{"compound": "C10H4F2I2N2", "space_group": "C2/c", "method": "r²SCAN+rVV10", "mean Bader effective charge QB of C [e]": 0.32, "mean Bader effective charge QB of H [e]": 0.08, "mean Bader effective charge QB of N [e]": -1.32, "mean Bader effective charge QB of I [e]": 0.23, "mean Bader effective charge QB of F [e]": -0.70}
{"compound": "rubidium barium protactinium sulfide Rb3Ba2PaS6", "space_group": "C2/m", "method": "r²SCAN+rVV10", "mean Bader effective charge QB of Rb [e]": 0.80, "mean Bader effective charge QB of Ba [e]": 1.47, "mean Bader effective charge QB of Pa [e]": 2.37, "mean Bader effective charge QB of S [e]": -1.29}
{"compound": "MgCu5Al7", "space_group": "Imm2", "method": "DFT-r2SCAN", "mean Bader effective charge QB of Mg [e]": 1.63, "mean Bader effective charge QB of Cu [e]": -1.43, "mean Bader effective charge QB of Al [e]": 0.79}
{"compound": "cesium promethium holmium sulfide Cs3Pm2HoS6", "space_group": "C2/m", "method": "r²SCAN+rVV10", "mean Bader effective charge QB of Cs [e]": 0.79, "mean Bader effective charge QB of Pm [e]": 1.96, "mean Bader effective charge QB of Ho [e]": 1.98, "mean Bader effective charge QB of S [e]": -1.38}
{"compound": "PbMn3(PO4)3", "space_group": "Imma", "method": "r²SCAN+U", "mean Bader effective charge QB of Pb [e]": 1.55, "mean Bader effective charge QB of Mn [e]": 1.72, "mean Bader effective charge QB of P [e]": 3.86, "mean Bader effective charge QB of O [e]": -1.52}
{"compound": "intermetallic YSc2Zn9", "space_group": "R-3m", "method": "DFT-r2SCAN", "mean Bader effective charge QB of Y [e]": 1.62, "mean Bader effective charge QB of Sc [e]": 1.48, "mean Bader effective charge QB of Zn [e]": -0.51}
{"compound": "magnesium vanadium bromide Mg2VBr6", "space_group": "C2/m", "method": "r²SCAN+U+rVV10", "mean Bader effective charge QB of Mg [e]": 1.71, "mean Bader effective charge QB of V [e]": 1.35, "mean Bader effective charge QB of Br [e]": -0.79}
{"compound": "CuMnIn2Se4", "space_group": "I-42m", "method": "r²SCAN+rVV10", "mean Bader effective charge QB of Cu [e]": 0.43, "mean Bader effective charge QB of Mn [e]": 1.06, "mean Bader effective charge QB of In [e]": 0.98, "mean Bader effective charge QB of Se [e]": -0.86}